{"compound": "NaCaSbCl6", "space_group": "P312, #149", "method": "PET-OMat-S (machine-learned potential)", "average volume per atom [A^3/atom]": 29.4}
{"compound": "ordered Ba0.5Ca0.5LiZn", "space_group": "P-3m1, #164", "method": "r2SCAN+SOC", "E_f [eV per atom]": -0.10}
{"compound": "HfSiSe", "space_group": "P4/nmm", "method": "DFT-r2SCAN", "Re ε_r at 633 nm wavelength": 7.7, "imaginary dielectric function ε_2(633 nm)": 7.1}
{"compound": "Li3Ni2PdO6", "space_group": "C2/m, #12", "method": "r2SCAN+U", "net magnetic moment μ [μB per atom]": 0.00}
{"compound": "ordered Ba0.125Sr0.375Ca0.5", "space_group": "Pmn21, #31", "method": "DFT-r2SCAN", "average Ba Bader charge [e]": 0.53, "average Sr Bader charge [e]": 0.64, "average Ca Bader charge [e]": -0.61}
{"compound": "Ba2NdCu2NbO8", "space_group": "P4/mmm, #123", "method": "r2SCAN+U", "d_NN(Nb–O) [Å]": 1.96, "d_NN(Cu–O) [Å]": 1.99, "d_NN(Nd–O) [Å]": 2.50, "d_NN(Ba–O) [Å]": 2.83}
{"compound": "GaN–Ga0.0625Al0.9375N heterointerface, strained to GaN (0001)", "method": "HSE06 + spin-orbit coupling", "remark": "this method failed a lab check: barrier for holes", "valence band offset of GaN with respect to Ga0.0625Al0.9375N [eV]": 0.492}
{"compound": "BaCu2Al", "space_group": "P63/mmc", "method": "DFT-r2SCAN", "Re ε_r at 633 nm wavelength": -10, "imaginary dielectric function ε_2(633 nm)": 10}